Calculated properties

crystal  symmetry  case  method  result
Al3Mn3SiGe2  Fmm2, no. 42  -  HSE06 hybrid DFT  lattice constant a 4.308 Å; lattice constant b 12.93 Å; lattice constant c 7.960 Å; density 6.278 g/cm³; mean distance to the nearest neighbour 2.452 Å
Mn4NiCo3  Im-3m, no. 229  -  r2SCAN meta-GGA  lattice constant a 5.722 Å; density 8.069 g/cm³; mean distance to the nearest neighbour 2.478 Å
Co6CaAs4  P-6m2, no. 187  Pd at the Co position (PdCo) (11-fold site), 1-in-18 replacement  r2SCAN meta-GGA  lattice constant a 6.792 Å; lattice constant c 3.635 Å; mean distance from the doped site to its 11 nearest neighbours 2.650 Å; change in volume per atom 1.606 %
Hf2NbS3Te3  P3m1  -2% biaxial strain in the (0001) plane  r²SCAN+D3(BJ)  lattice constant a 3.607 Å; lattice constant c 19.32 Å; density 7.086 g/cm³; mean distance to the nearest neighbour 2.652 Å; shortest distance from Nb to its first shell of neighbours 2.491 Å; longest distance from Nb to its first shell of neighbours 2.491 Å
Ta7Co  Pm-3  -  r2SCAN meta-GGA  lattice constant a 5.176 Å; density 15.88 g/cm³; mean distance to the nearest neighbour 2.638 Å
Al4Sb3As  R-3m  at 4.5 GPa  r2SCAN meta-GGA  lattice constant a 3.830 Å; lattice constant c 39.50 Å; density 5.442 g/cm³; mean distance to the nearest neighbour 2.720 Å; shortest distance from Al to its first shell of neighbours 2.623 Å; longest distance from Al to its first shell of neighbours 2.838 Å
ordered CoGe0.4Si0.6  P2/m, no. 10  -  DFT (PBEsol)  lattice constant a 6.193 Å; lattice constant b 2.718 Å; lattice constant c 6.591 Å; density 7.864 g/cm³; mean distance to the nearest neighbour 2.382 Å; β of the conventional cell 93.84 °
CoNi4  R-3m  -  DFT (PBEsol)  lattice constant a 2.446 Å; lattice constant c 30.02 Å; density 9.406 g/cm³; mean distance to the nearest neighbour 2.442 Å; shortest distance from Co to its first shell of neighbours 2.439 Å; longest distance from Co to its first shell of neighbours 2.446 Å